Bi$_{4}$Pb$_{3}$Pd$_{3}$ (101) (I4/m, #87)
functional: r²SCAN+rVV10
surface energy γ: 0.7 J m-2

Cs3KAu2AsP (Pm), -1% biaxial strain in the (001) plane
functional: TASK
computed lowest direct bandgap: 1.719 eV

ScNi2 (Fd-3m)
functional: r2SCAN
3d-projected electron count per Sc site in the occupied bands: 2.0
Sc 3d-band center vs. E$_{F}$ (occupied states): -2.39 eV
3d-projected electron count per Ni site in the occupied bands: 8.9
Ni 3d-band center vs. E$_{F}$ (occupied states): -2.14 eV

In8Sn3 (C2/m)
functional: r2SCAN
ratio of absorption cross-section to particle volume for a small sphere suspended in water at wavelengths of 400 to 700 nm: 4.5 μm²/μm³
ratio of absorption cross-section to particle volume for a small sphere suspended in water at wavelengths of 700 to 1350 nm: 1.5 μm²/μm³

Fm-3m SrF2(111) on P-3m1 SnS2(0001)
functional: r²SCAN+rVV10 with HSE06 band edges
valence band discontinuity ΔE$_{v}$ (positive if higher in SrF$_{2}$): -1.96 eV
conduction band discontinuity ΔE$_{c}$ (positive if higher in SrF$_{2}$): 4.83 eV

ZrCaS$_{3}$ (Pnma, #62)
functional: r2SCAN
magnitude of the Zr quadrupole coupling constant: 17.2 MHz
frequency of the uppermost Zr NQR line: 5.05 MHz

V$_{3}$B$_{4}$(112)/Cs$_{2}$O(0001) interface
functional: r²SCAN+rVV10
remark: this method failed a lab check: work of separation
work of separation W$_{sep}$: 0.63 J m-2

Ga$_{2}$AgLa$_{4}$ (R$\bar{3}$m, #166)
functional: r2SCAN
EFG tensor eigenvalue V$_{zz}$ for Ag: 1.27 ×10²¹ V/m²
EFG asymmetry parameter η at the Ag site: 0.00
EFG tensor eigenvalue V$_{zz}$ for Ga: 0.51 ×10²¹ V/m²
EFG asymmetry parameter η at the Ga site: 0.00
magnitude of the Ga quadrupole coupling constant: 2.12 MHz
frequency of the uppermost Ga NQR line: 1.06 MHz